Calculated properties

When Cs$_{5}$InBr$_{6}$ in C2/m is calculated with HSE, the calculated minimum direct band gap is 4.53 eV and the calculated E$_{gap}$ with SO coupling is 4.48 eV.
When Zn$_{2}$I$_{5}$Cl in C2 is calculated with HSEsol, the calculated minimum direct band gap is 3.06 eV, the calculated E$_{gap}$ with SO coupling is 2.75 eV, the D$_{calc}$ is 4.25 g/cm^3 and the energy relative to the most stable decomposition products is 9 meV per atom.